Computed values

Compound  Symmetry  Case  Theory  Remark  Result  measured
cubic Ba2MgUO6  Fm-3m, no. 225  -  r²SCAN  -  energy above the ground-state hull 0.0 meV atom⁻¹; atomisation energy per atom 6.14 eV/atom; crystallographic density Dx 7.12 g cm⁻³; formation energy with SOC -3.339 eV/atom  formation enthalpy = -3245.9 kJ/mol, or -3.3641 eV/atom (perovskite type, 298.15 K, solution calorimetry)
tetragonal Li2RaPbSe4  I-42m, no. 121  -  PBEsol  without LO-TO splitting  highest-frequency Γ mode without LO–TO splitting 300 cm-1  -
tetragonal LaIr2Zn2B  P4/mmm, no. 123  193Ir Mössbauer effect  r²SCAN  -  isomeric shift of iridium referred to Ir metal -0.21 mm/s  -
Y6Al2SiS14  P3  -  r²SCAN  -  bulk/shear modulus ratio 2.03; vl 5.51 km s⁻¹; sound velocity vT (shear mode) 3.01 km s⁻¹; mean acoustic wave velocity 3.35 km s⁻¹; Debye temperature (ΘD) 362 K; κL,min 0.84 W/mK  -
Cd3BeTe4  I-42m  Dy on Cd's site, site 2a at 0 0 0, in the growth that favours it most  r2SCAN+rVV10 with HSE06 band edges  further charges may be stable  formation energy E_f of the defect with charge +1 for a Fermi level at the top of the valence band 0.23 eV; formation energy E_f of the defect with charge -1 for a Fermi level at the top of the valence band 4.17 eV  -
trigonal YGaIrO6  P-31c, no. 163  -  r²SCAN  -  size of the spin moment per iridium atom with spin-orbit interaction included 1.03 μ_B; size of the spin moment per oxygen atom with spin-orbit interaction included 0.15 μ_B  -
orthorhombic ZrAu3  Pmmn, no. 59  point defect V_Au^{0} (site 1 of 2), supercell of 32 atoms  r2SCAN+D3(BJ)-ATM  -  mean density of states in a window of roughly ±0.4 eV centred on EF 0.450 states/eV per atom  -
(001)-oriented tetragonal Ta3Co5B2 surface  P4/mbm, no. 127  top layer Ta3B2, then 5 Co and, on the other side, top layer 5 Co, then Ta3B2  r²SCAN  -  mean specific surface energy 3.48 J/m²; directionally averaged mean tensile surface stress f 4.0 N/m  -
tetragonal Nb2CoAu  P4/mmm, no. 123  -  r²SCAN  -  niobium 4d occupation number per atom 4.4; occupied Nb 4d band center relative to the Fermi level -2.23 eV; cobalt 3d occupation number per atom 7.7; occupied Co 3d band center relative to the Fermi level -2.53 eV; gold 5d occupation number per atom 9.5; occupied Au 5d band center relative to the Fermi level -5.19 eV  -
tetragonal Ca2MnPt7P3  I-4m2, no. 119  -  r²SCAN  -  formation energy -0.97 eV/atom  -
orthorhombic Hf2CdN  Cmcm, no. 63  -  r²SCAN  -  mean density of states in a window of roughly ±0.2 eV centred on EF 0.385 states/eV per atom  -
rhombohedral In2CrVO6  R3, no. 146  600 K  r2SCAN+U  -  heat-carrier mean free path (median) 30 nm; median velocity of the phonons responsible for heat conduction 3.3 km s⁻¹; median lifetime of heat-carrying phonons 7.0 ps  -
monoclinic Hf3Cu4Zn2  C2/m, no. 12  -  r²SCAN  -  single-crystal elastic constant C46 -25.5 GPa  -
Ge2TeSe  Pm  -  r2SCAN + SOC  The undoped crystal's own electrons and holes change the coefficient by 10 μV/K or more up to 10¹⁸ per cm³ at 300 K, up to 10¹⁹ at 600 K and up to 10²⁰ at 900 K, and the second set's often at heavier doping and lower temperature too. Those values hang on the gap, and on giving electrons and holes the same relaxation time. r2SCAN usually makes a gap too narrow. HSE06 gives these bands a gap of 0.11 eV  thermoelectric power of the undoped crystal along its lowest-resistivity direction at 300 K -96 μV/K; thermoelectric power of the undoped crystal along its lowest-resistivity direction at 600 K 121 μV/K; thermoelectric power of the undoped crystal along its lowest-resistivity direction at 900 K 107 μV/K; thermopower S at 300 K (undoped, direction of second-highest electrical conductivity) 44 μV/K; thermopower S at 600 K (undoped, direction of second-highest electrical conductivity) -24 μV/K; thermopower S at 900 K (undoped, direction of second-highest electrical conductivity) 9 μV/K  -
trigonal CaLa4Si3O13  P-3, no. 147  -  r2SCAN with the gap of HSE06, with independent particles  -  optical constant k of the film at 193 nm 0.02; real part of the film's complex refractive index at 193 nm 2.21  -
MnAl2Si  P63/mmc  -  r²SCAN  -  mean density of states in a window of roughly ±0.2 eV centred on EF 0.431 states/eV per atom  -
(001)-oriented monoclinic Sr2YRhO6 surface  P2_1/c, no. 14  top layer 2 O, then YRh  r²SCAN  -  work function Φ 4.36 eV  -
stannite-type Cu2CdGeTe4  -  point defect F_i  a hydrogen-like model (on r2SCAN+rVV10's band mass)  a hydrogen-like estimate  acceptor CTL w.r.t. VBM 0.04 eV; energy separation between the deepest defect level and the nearest band edge 0.04 eV  -
orthorhombic Mg2Rh2In  Immm, no. 71  -  r²SCAN  -  shear modulus μ 34.9 GPa; Young's modulus of elasticity 93.8 GPa; Poisson's ratio (μ) 0.35; crystallographic density Dx 6.90 g cm⁻³; bulk modulus 91.9 GPa; universal anisotropy factor AU 2.1  -
K3Sc2USe6  C2/m  -  r2SCAN+rVV10  -  hole eff. mass (b direction) 13 m_e; effective mass of holes in the a direction 14 m_e  -
RbKAl2Cl8  R-3  -  r2SCAN+rVV10  -  average electron effective mass 0.44 m_e  -
monoclinic Na2Pb2MgO6  C2/m, no. 12  -  r²SCAN  -  average electron effective mass 0.37 m_e  -
Ba2Cu(PO4)2  C2/m  -  r²SCAN  -  bulk/shear modulus ratio 2.50; vl 4.96 km s⁻¹; sound velocity vT (shear mode) 2.53 km s⁻¹; mean acoustic wave velocity 2.84 km s⁻¹; Debye temperature (ΘD) 335 K; κL,min 0.88 W/mK  -
monoclinic Pt4BiP  C2/m, no. 12  -  r²SCAN  -  Pt 5d PDOS at EF (states/eV/Pt atom) 0.31; Bi 6s PDOS at EF (states/eV/Bi atom) 0.007; Bi 6p PDOS at EF (states/eV/Bi atom) 0.31; P 3p PDOS at EF (states/eV/P atom) 0.22  -
cubic Tb2PtZn  Fm-3m, no. 225  -  r²SCAN  4f moments left out  total magnetic moment per atom 0.00 Bohr magnetons per atom  -
monoclinic Ta5WC6  C2/m, no. 12  point defect Ge_C (next to 4 Ta and 2 W), substituted fraction x = 1/18  r²SCAN  doubtful  substitution energy 3.79 eV  -
orthorhombic Bi3GaS6  Cmc2_1, no. 36  -  r2SCAN shifted to the HSE06 gap + SOC  -  calculated energy difference ΔE (absorption onset minus band gap) 0.07 eV; energy at which direct absorption first reaches 10 per micrometre 1.96 eV; direct optical absorption coefficient α at λ = 589 nm 17 per μm; theoretical maximum power conversion efficiency of a 0.5 μm thick solar cell from direct absorption 27.9 %  -
monoclinic SnS2O8  C2/m, no. 12  pressure: 3 GPa  DD-RSH-CAM  -  calculated electronic band gap 7.17 eV  -
(100)-oriented orthorhombic Zr2Se surface  Pnnm, no. 58  top layer Se, then Zr  r²SCAN  -  change in distance of the outermost Se atoms from the slab midplane on relaxation -0.08 Å  -
Ca2AuSi2  C2/m  -  r²SCAN  -  Drude plasma energy ħΩ_p 3.09 eV; rms electron group velocity at EF 5.02 ×10⁵ m/s; product of resistivity and mean free path 27.7 ×10⁻¹⁶ Ω m²; minimum plasma energy ħω_p 1.84 eV; ħω_p (max) 3.98 eV; figure of merit ρλ along the optimal transport axis 19.0 ×10⁻¹⁶ Ω m²  -
tetragonal Mg2PdPt3Si4  P-4m2, no. 115  -  r²SCAN  elastically unstable  crystallographic density Dx 8.74 g cm⁻³  -
triclinic Sc2S3  P-1, no. 2  -  r²SCAN  -  shear modulus μ 41 GPa; Young's modulus of elasticity 103 GPa  -